Computed values

1. FeNbO4 (Pnc2, no. 30): r2SCAN+U Fe-site Vzz 1.84 ×10²¹ V/m², electric field gradient asymmetry η at the iron nucleus 0.74, Nb-site Vzz 10.5 ×10²¹ V/m², electric field gradient asymmetry η at the niobium nucleus 0.52, size of the Nb NMR quadrupolar coupling CQ 80.9 MHz, highest pure quadrupole resonance frequency of niobium 13.2 MHz
2. V6Mo5Rh (Immm, no. 71): DFT-r2SCAN resistivity–mean free path product along the worst axis 10.6 ×10⁻¹⁶ Ω m²